Calculated properties

Cr5B3 (I4/mcm) by DFT (r2SCAN) -> real dielectric function ε_1(633 nm) 1.2, imaginary relative permittivity (2nk) at 633 nm 19
tetragonal ZnMg₁₄CuO₁₆ (P4/mmm) by r2SCAN and HSE06 -> clamped-ion dielectric permittivity ε(∞) 3.22, ionic dielectric constant ε_ion 7.35, RI 1.79, birefringence Δn 0.034, normal-incidence reflectance below the band gap 0.081, electronic polarizability 30.3 Å³ per formula unit